DFT results

Ba5CaGa4 [C2/m] was studied in r2SCAN meta-GGA, where its (ρλ)_max (worst transport axis) equals 427 ×10⁻¹⁶ Ω m².
Within r2SCAN meta-GGA, BaCa3Zn2 [#12] is found to have a (ρλ)_max (worst transport axis) of 44.3 ×10⁻¹⁶ Ω m² and a transport spin polarization Pt of 2 %.
Within r2SCAN meta-GGA, Pd2Pt9Sb [#123] is found to have a (ρλ)_max (worst transport axis) of 16.0 ×10⁻¹⁶ Ω m².
La4Co2Ag [Cmcm] was studied in r2SCAN meta-GGA, where its (ρλ)_max (worst transport axis) equals 49.3 ×10⁻¹⁶ Ω m².
Within r2SCAN meta-GGA, TaTi [#123] is found to have a (ρλ)_max (worst transport axis) of 13.1 ×10⁻¹⁶ Ω m².
AgAu2Zr [#59] was studied in r2SCAN meta-GGA, where its (ρλ)_max (worst transport axis) equals 18.5 ×10⁻¹⁶ Ω m².
Y6Pd2S [P21/c] was studied in r2SCAN meta-GGA, where its (ρλ)_max (worst transport axis) equals 40.9 ×10⁻¹⁶ Ω m² and its transport spin polarization Pt equals -12 %.
GaNiSr2Zn6 [#166] was studied in r2SCAN meta-GGA, where its (ρλ)_max (worst transport axis) equals 25.2 ×10⁻¹⁶ Ω m².
Within r2SCAN meta-GGA, La2PtSn3 [Pmm2] is found to have a (ρλ)_max (worst transport axis) of 43.8 ×10⁻¹⁶ Ω m².
AuRh3Zr2 [#164] was studied in r2SCAN meta-GGA, where its (ρλ)_max (worst transport axis) equals 24.8 ×10⁻¹⁶ Ω m².
Fe5GaAl2 [I4/mmm] was studied in r2SCAN meta-GGA, where its (ρλ)_max (worst transport axis) equals 11.4 ×10⁻¹⁶ Ω m² and its transport spin polarization Pt equals 72 %.
Within r2SCAN meta-GGA, AuMgSrZn2 [#44] is found to have a (ρλ)_max (worst transport axis) of 14.6 ×10⁻¹⁶ Ω m².
Within r2SCAN meta-GGA, Ge2La6S14Sc [#143] is found to have a (ρλ)_max (worst transport axis) of 726 ×10⁻¹⁶ Ω m².
Sc2YZr2 [#127] was studied in r2SCAN meta-GGA, where its (ρλ)_max (worst transport axis) equals 26.2 ×10⁻¹⁶ Ω m².
Within r2SCAN meta-GGA, VCrRh6 [P-6m2] is found to have a (ρλ)_max (worst transport axis) of 12.1 ×10⁻¹⁶ Ω m².
Within r2SCAN meta-GGA, AlAu6Ba2In [#12] is found to have a (ρλ)_max (worst transport axis) of 31.3 ×10⁻¹⁶ Ω m².
Rh2TiGa [I4/mmm] was studied in r2SCAN meta-GGA, where its (ρλ)_max (worst transport axis) equals 138 ×10⁻¹⁶ Ω m².
TiTaRh6 [P4/mmm] was studied in r2SCAN meta-GGA, where its (ρλ)_max (worst transport axis) equals 8.91 ×10⁻¹⁶ Ω m².
Within r2SCAN meta-GGA, YSc2Mg8 [C2/m] is found to have a (ρλ)_max (worst transport axis) of 22.3 ×10⁻¹⁶ Ω m².
Within r2SCAN+rVV10, Au3Bi3Sn [#148] is found to have a (ρλ)_max (worst transport axis) of 21.8 ×10⁻¹⁶ Ω m².
Within r2SCAN meta-GGA, Sr2Rh4GaAs3 [P-4m2] is found to have a (ρλ)_max (worst transport axis) of 29.8 ×10⁻¹⁶ Ω m².
NbTi9Zn2 [#123] was studied in r2SCAN meta-GGA, where its (ρλ)_max (worst transport axis) equals 32.4 ×10⁻¹⁶ Ω m².
Within r2SCAN meta-GGA, Co2Ge2U [#139] is found to have a (ρλ)_max (worst transport axis) of 18.4 ×10⁻¹⁶ Ω m² and a transport spin polarization Pt of -78 %.
Within r2SCAN meta-GGA, AsCu3Se4 [#121] is found to have a (ρλ)_max (worst transport axis) of 59.0 ×10⁻¹⁶ Ω m².
AgAu2Ba6N [#146] was studied in r2SCAN meta-GGA, where its (ρλ)_max (worst transport axis) equals 81.3 ×10⁻¹⁶ Ω m².
AsAuTe [#46] was studied in r2SCAN+rVV10, where its (ρλ)_max (worst transport axis) equals 57.4 ×10⁻¹⁶ Ω m².
MgPt9Sn2 [#123] was studied in r2SCAN meta-GGA, where its (ρλ)_max (worst transport axis) equals 29.0 ×10⁻¹⁶ Ω m².
Ag2InY [#194] was studied in r2SCAN meta-GGA, where its (ρλ)_max (worst transport axis) equals 18.0 ×10⁻¹⁶ Ω m².
CuHfS5Sn2 [#36] was studied in r2SCAN meta-GGA, where its (ρλ)_max (worst transport axis) equals 119 ×10⁻¹⁶ Ω m².
Within r2SCAN meta-GGA, InNb3Rh4 [#51] is found to have a (ρλ)_max (worst transport axis) of 21.9 ×10⁻¹⁶ Ω m².
Within r2SCAN meta-GGA, Ag3Ba6Pt [#14] is found to have a (ρλ)_max (worst transport axis) of 61.8 ×10⁻¹⁶ Ω m².
Rh3Zn5 [Cmmm] was studied in r2SCAN meta-GGA, where its (ρλ)_max (worst transport axis) equals 26.1 ×10⁻¹⁶ Ω m².